TiIr3 (space group P63/mmc) was studied in PET-MAD-S 1.6 (machine-learned potential), where its cell volume V (8 atoms) equals 114.5 Å³. Fr₅HBr₄ (space group I4/m, tetragonal) was studied in DFT-r2SCAN, where its cell volume V (20 atoms) equals 981.9 Å³. Within DFT-PBEsol, Mn3FeCo4 (space group I4/mmm) (remark: doubtful) is found to have a cell volume V (16 atoms) of 166.8 Å³. Within DFT-r2SCAN, Zr6Au3C4 (space group R-3m) is found to have a cell volume V (hexagonal axes) of 625.2 Å³, a number of formula units Z of 3 and a volume per atom of 16.03 Å³. Within PBE+D3(BJ), CuPt-ordered In₀.₅Al₀.₅P is found to have a cell volume V (hexagonal axes) of 274.5 Å³ and a number of atoms in the cell of 12. barium strontium zirconium oxide (Ba₂SrZr₃O₉) (space group P6₃/mmc, hexagonal) was studied in DFT-r2SCAN, where its cell volume V (Z = 2) equals 457.4 Å³. Within DFT-r2SCAN, Li₄Yb₃Si₂N₆ (space group C2/m, monoclinic) is found to have a cell volume V (Z = 2) of 332.7 Å³. gold indium lead antimonide (Au₂In₂PbSb) (space group R3m, rhombohedral) was studied in DFT-PBEsol, where its cell volume V (hexagonal axes, 18 atoms) equals 451.3 Å³. MnCdPI (space group P3m1, trigonal) was studied in MACE-MPA-0 (machine-learned potential), where its cell volume V (4 atoms) equals 97.48 Å³. Within DFT-r2SCAN, Pb₂CuO₂ClBr (space group I4mm, tetragonal) is found to have a cell volume V of 271.2 Å³ and a number of atoms in the cell of 14. Mg2CdAsAt3 (space group Pmm2) was studied in r2SCAN+rVV10, where its cell volume V equals 261.9 Å³ and its number of formula units Z equals 1. rutile-type CoF₂ was studied in PET-OMat-S (machine-learned potential), where its cell volume V equals 72.69 Å³, its number of formula units Z equals 2 and its volume per atom equals 12.11 Å³. Within PET-MAD-S 1.6 (machine-learned potential), strontium magnesium carbide (SrMgC₄) (space group Cmmm, orthorhombic) is found to have a cell volume V (Z = 2) of 203.0 Å³ and a volume per atom of 16.91 Å³. thulium platinum phosphide (TmPtP) (space group P6̄m2, hexagonal) was studied in PET-OMat-S (machine-learned potential), where its cell volume V (Z = 1) equals 55.71 Å³ and its volume per atom equals 18.57 Å³. Sr2PbO4-type Cd₂SnO₄ was studied in DFT-PBEsol, where its cell volume V (Z = 2) equals 177.0 Å³. Within DFT-r2SCAN, barium copper selenide (BaCu₂Se₂) (space group Pnma, orthorhombic) is found to have a cell volume V (20 atoms) of 433.6 Å³. orthorhombic BaF₂ was studied in r2SCAN+rVV10, where its cell volume V (12 atoms) equals 210.2 Å³. SiGe (space group P-3m1) was studied in Tersoff (force field), where its cell volume V equals 255.3 Å³ and its number of formula units Z equals 6. Within PBE+D3(BJ), ordered W₀.₅Mo₀.₅S₀.₅Se₁.₅ (space group P3m1, trigonal) is found to have a cell volume V of 114.8 Å³ and a number of atoms in the cell of 6. BNO₄ (space group I4̄, tetragonal) was studied in rev-vdW-DF2, where its cell volume V (Z = 2) equals 97.78 Å³ and its volume per atom equals 8.148 Å³. ordered CaCuAs₀.₅P₀.₅ (space group P6̄m2, hexagonal) was studied in DFT-r2SCAN, where its cell volume V equals 114.5 Å³ and its number of atoms in the cell equals 6. Within DFT-r2SCAN, TiNbMo₆ intermetallic (space group Amm2, orthorhombic) is found to have a cell volume V of 253.8 Å³, a number of formula units Z of 2 and a volume per atom of 15.86 Å³. Within DFT-PBEsol, Cd2HgTe3 (space group Cc) is found to have a cell volume V (24 atoms) of 822.2 Å³. Within r2SCAN+rVV10, NdSmGeBr₂ (space group P3m1, trigonal) is found to have a cell volume V (5 atoms) of 153.8 Å³.